First-principles data

With DFT-PBE, we obtain for LaLuAl2O6 in Pm a unit cell volume of 124.5 Å³, a number of atoms in the cell of 10 and a volume per atom of 12.45 Å³.

Calculations on stannous fluoride in Fm-3m with PET-MAD-S 1.6 (machine-learned potential) yield a unit cell volume (Z = 4) of 196.0 Å³.

Calculations on HfMoSi2C4 in P3m1 with MS-PBEl yield a unit cell volume (Z = 1) of 99.17 Å³.

With DFT-r2SCAN, we obtain for TiVNi2Ga2 in P63/mmc a unit cell volume (12 atoms) of 159.8 Å³.

With DFT-r2SCAN, we obtain for ZrCuGa in P63/mmc a unit cell volume of 98.82 Å³ and a number of atoms in the cell of 6.

Calculations on Pd15PtCd4 in P4/mmm with DFT-r2SCAN yield a unit cell volume (Z = 1) of 314.0 Å³.

With DFT-PBE, we obtain for Ta2VN3 in P-6 a unit cell volume of 64.87 Å³ and a number of formula units Z of 1.

With DFT-PBEsol, we obtain for PrNi2B2C in I4/mmm a unit cell volume (Z = 2) of 129.8 Å³ and a volume per atom of 10.82 Å³.

With PET-OMAD-S (machine-learned potential), we obtain for Sn5SSe3Te in R3m a unit cell volume (hexagonal axes) of 797.9 Å³ and a number of formula units Z of 3.

Calculations on Ni2Al in Pnma with DFT-r2SCAN yield a unit cell volume (Z = 4) of 135.4 Å³.

With DFT-PBEsol, we obtain for Mg2RhAl3 in R-3m a unit cell volume (hexagonal axes) of 299.0 Å³ and a number of atoms in the cell of 18.

Calculations on Cs2AgSbCl6 double perovskite in Fm-3m with r2SCAN+D4 yield a unit cell volume (40 atoms) of 1213 Å³ and a volume per atom of 30.33 Å³.

Calculations on In4N3As in P3m1 with BEEF-vdW yield a unit cell volume of 153.6 Å³ and a number of atoms in the cell of 8.

With DFT-PBEsol, we obtain for Hf3TiP4 in P-3m1 a unit cell volume of 270.3 Å³ and a number of formula units Z of 2.

With HSE06+D3, we obtain for Li2ZrI6 in R-3 a unit cell volume (hexagonal axes) of 850.2 Å³ and a number of formula units Z of 3.

Calculations on Nb2Pt3 in Immm with DFT-r2SCAN yield a unit cell volume (10 atoms) of 160.7 Å³ and a volume per atom of 16.07 Å³.